Calculated properties

Be2Ac2SiO7 in P-421m, No. 113 was studied in r2SCAN meta-GGA, where its Bader partial charge averaged over Be sites equals 1.76 e, its Bader partial charge averaged over Ac sites equals 2.32 e, its Bader partial charge averaged over Si sites equals 3.30 e and its Bader partial charge averaged over O sites equals -1.64 e.

NiPuC2 in Amm2, No. 38 was studied in r2SCAN meta-GGA, where its Bader partial charge averaged over Pu sites equals 1.57 e, its Bader partial charge averaged over Ni sites equals 0.20 e and its Bader partial charge averaged over C sites equals -0.89 e.